Simulation summary

BaSi2PN5 (P212121) / r²SCAN+rVV10 / cell volume 437.0 Å³ / number of atoms in the cell 36
cadmium tetraphosphide (CdP₄) (P2₁/c, monoclinic) / r²SCAN+D4 / unit cell volume 203.7 Å³ / number of atoms in the cell 10
zinc germanium dinitride (ZnGeN₂) (R3m, rhombohedral) / DFT (PBEsol) / volume of the unit cell (hexagonal axes) 138.3 Å³ / number of formula units Z 3
alpha-cristobalite SiO2 (P41212) / rigid-ion Morse (force field) / unit cell volume (12 atoms) 159.4 Å³ / volume per atom 13.28 Å³
M-yttrium orthotantalate (C2/c, monoclinic) / rev-vdW-DF2 / unit-cell volume (24 atoms) 295.4 Å³ / volume per atom 12.31 Å³
Pd₅HgP (P4/mmm, tetragonal) / r2SCAN meta-GGA / volume of the unit cell 109.6 Å³ / number of atoms in the cell 7
PtAu₃ (P4/mmm, tetragonal) / EAM (force field) / unit cell volume 66.09 Å³ / number of formula units Z 1 / volume per atom 16.52 Å³
Fe₃CoPd₈ (P2/m, monoclinic) / PET-OMat-S (machine-learned potential) / unit cell volume (Z = 1) 171.5 Å³